Calculated properties

Formula & Symmetry & Method & Lattice parameter a [Å] & Length of lattice vector b [Å] & Unit-cell edge length c [Å] & Crystallographic density D$_x$ [g/cm^3] & Average distance from each atom to its closest neighbor [Å] & Shortest distance between tantalum and a neighbouring atom [Å] & lab value \\
\hline
LiO$_3$Ta & Cmcm & PBEsol & 6.589 & 7.526 & 5.636 & 5.606 & 1.903 & 1.795 & LiO3Ta (R3c): density = 7450 kg/m³ (single crystal, trigonal 3m) \\